Computed values

Sc<sub>8</sub>P<sub>3</sub>Te<sub>4</sub>S (R-3m) by r2SCAN meta-GGA -> 400–700 nm absorption cross section per volume of a sphere in water in the small-particle limit 14 μm²/μm³, 700–1350 nm absorption cross section per volume of a sphere in water in the small-particle limit 10 μm²/μm³